Simulation summary

1. Ba2PtGa5 intermetallic in Cmcm: r²SCAN ε″ (interband, 3 eV) 14, ε″ (interband, 5 eV) 5.5
2. PdPtBi in C2/m: r²SCAN ε″ (interband, 0.5 eV) 63, ε″ (interband, 0.75 eV) 48, ε″ (interband, 1 eV) 44, ε″ (interband, 1.25 eV) 36, ε″ (interband, 1.5 eV) 29, ε″ (interband, 2 eV) 19
3. platinum rhodium telluride PtRhTe2 in R3m: r²SCAN+rVV10 ε″ (interband, 3 eV) 7.8, ε″ (interband, 5 eV) 4.9
4. LaIr2Sn2 intermetallic in P21/m: r²SCAN ε″ (interband, 0.5 eV) 64, ε″ (interband, 0.75 eV) 42, ε″ (interband, 1 eV) 38, ε″ (interband, 1.25 eV) 30, ε″ (interband, 1.5 eV) 24, ε″ (interband, 2 eV) 14
5. scandium hafnium niobium nitride Sc2HfNbN4 in P2/m: r²SCAN ε″ (interband, 3 eV) 2.7, ε″ (interband, 5 eV) 4.8
6. MgPd6In intermetallic in P-6m2: r²SCAN ε″ (interband, 0.5 eV) 83, ε″ (interband, 0.75 eV) 43, ε″ (interband, 1 eV) 27, ε″ (interband, 1.25 eV) 25, ε″ (interband, 1.5 eV) 23, ε″ (interband, 2 eV) 19
7. SrIr3Sn2 intermetallic in P6/mmm: r²SCAN ε″ (interband, 0.5 eV) 54, ε″ (interband, 0.75 eV) 44, ε″ (interband, 1 eV) 32, ε″ (interband, 1.25 eV) 22, ε″ (interband, 1.5 eV) 15, ε″ (interband, 2 eV) 17
8. Ti2PtZn2 in I4/mmm: r²SCAN ε″ (interband, 3 eV) 18, ε″ (interband, 5 eV) 10